According to anisotropic Eliashberg theory in PBEsol, ullmannite-type PdSbS has a superconducting critical temperature T_c (anisotropic Migdal–Eliashberg) of 0.6 K.
At the anisotropic Eliashberg theory in PBEsol level, Lu₂ZrSb₂ (space group P4/nmm, No. 129) shows a superconducting critical temperature T_c (anisotropic Migdal–Eliashberg) of 0.0 K.